First-principles data

Compound & Space group & Case & Functional & Remark & Result & measured \\
\hline
Nd4O4Se3 & Amm2 & - & r2SCAN & signs depend on the cell's orientation & Pockels coefficient (r51) 7.19 pm/V; Pockels coefficient (r13) 6.78 pm/V; Pockels coefficient (r33) 1.10 pm/V; Pockels coefficient (r42) 0.09 pm/V; Pockels coefficient (r23) -0.06 pm/V & - \\
Ga5AgTe8 & C2, monoclinic & p-type transport & HSE06+SOC & - & highest power factor over relaxation time (with a coefficient of at least 100 microvolt per K, 300 K) 5.6 ×10¹⁰ W/(m K² s) & - \\
Pd12La4Si & Im-3m, cubic & - & r2SCAN & - & states at the Fermi level 0.26 per eV per atom & - \\
BeZnS2 & R3m, rhombohedral & - & r2SCAN & - & mean electron mass 0.41 electron masses & - \\
schafarzikite-type ZnSb2O4 & - & - & r2SCAN & - & net moment 0.00 μB per atom & - \\
IrRaF6 & R-3m, rhombohedral & - & r2SCAN & - & magnetisation 0.094 T & - \\
Mo2AcCsO8 & P-3m1, trigonal & - & r2SCAN & - & mean electron mass 2.10 electron masses & - \\
Pd3Zr2Mg & P-3m1, trigonal & - & r2SCAN & - & energy of formation -0.65 eV per atom & - \\
In2CaO4 & Fd-3m, cubic & point defect V(In) & r2SCAN with HSE06 band edges & - & unpaired electrons (charge -2) 1; unpaired electrons (charge -3) 0.00 & - \\
alpha-BeCl2 & - & p-type transport & HSE06+SOC & - & Seebeck coefficient at 600 K (doping 1e+18 per cm³) 783 μV/K; Seebeck coefficient at 600 K (doping 1e+19 per cm³) 584 μV/K; Seebeck coefficient at 600 K (doping 1e+20 per cm³) 386 μV/K; Seebeck coefficient at 600 K (doping 1e+21 per cm³) 193 μV/K & - \\
Zn17La2 & R-3m, rhombohedral & - & MS-B86bl & - & density of states within about 0.4 eV of the Fermi level 0.256 states/eV per atom & - \\
CoC2N2S2 & C2/m, monoclinic & at 1 GPa & rVV10 & doubtful & lowest optical phonon at the zone centre (negative if imaginary) 70.90 cm⁻¹ & - \\
Y4Pt3Au & Pmm2 & - & r2SCAN & - & states at Fermi level with spin-orbit coupling 0.64 per eV per atom & - \\
Fe4Hf3Ge4 & Immm, orthorhombic & - & r2SCAN & - & mean Bader basin volume (Hf) 14.1 Å³; mean Bader basin volume (Fe) 13.1 Å³; mean Bader basin volume (Ge) 18.7 Å³ & - \\
La2O2CN2 & P-3m1, trigonal & - & r2SCAN & - & electron mass (in the ab plane) 1.2 m_e; electron mass (along c) 24 m_e & - \\
Sc3Se & Cmcm, orthorhombic & - & r2SCAN & - & volume 21.3 Å³ per atom & - \\
bixbyite In2O3 & Ia-3 & +1.2% biaxial strain in the (001) plane & PBEsol & - & computed smallest direct gap 0.959 eV & unstrained In2O3 (Ia-3): band gap 2.7 eV \\
PdHf2Si2 & P4/mbm, tetragonal & - & r2SCAN & - & states at the Fermi level 0.35 per eV per atom & - \\
Th2SrSe5 & P21/c, monoclinic & - & r2SCAN+rVV10 & - & mean Bader charge (Sr) 1.54 e; mean Bader charge (Th) 2.23 e; mean Bader charge (Se) -1.20 e & - \\
BiSbTe2S & R3m, rhombohedral & - & r2SCAN+SOC & The undoped crystal's own electrons and holes change the coefficient by 10 μV/K or more up to 10¹⁸ per cm³ at 300 K, up to 10¹⁹ at 600 K and up to 10²⁰ at 900 K, and the second set's often at heavier doping and lower temperature too. Those values hang on the gap, and on giving electrons and holes the same relaxation time. r2SCAN usually makes a gap too narrow. HSE06 gives these bands a gap of 0.05 eV & undoped Seebeck coefficient (a, 600 K) -66 μV/K; undoped Seebeck coefficient (c, 600 K) 184 μV/K; undoped Seebeck coefficient (c, 900 K) 232 μV/K & - \\
Pd4La2Si3P & P4mm, tetragonal & - & r2SCAN & - & density 7.50 g/cm³; energy above competing phases 39 meV/atom; cohesive energy 5.17 eV/atom; states at Fermi level 0.43 per eV per atom & - \\
Hf4MnRh3 & P4/mmm & Pt substituting for Rh (next to 8 Hf and 6 Rh), 1 in 12 & BEEF-vdW & - & density of states within about 0.4 eV of the Fermi level 0.723 states/eV per atom & - \\
YbBaB2O6 & R-3, rhombohedral & - & PBEsol & doubtful: differences from other cells or methods may come from unequal k-meshes, smearings or other settings & lowest optical phonon at the zone centre (negative if imaginary) 63.92 cm⁻¹ & - \\
SnRh3Mg2 & P-3m1, trigonal & - & r2SCAN & - & reflectance (450 nm) 52 %; reflectance (550 nm) 53 %; reflectance (633 nm) 55 %; reflectance (650 nm) 55 % & - \\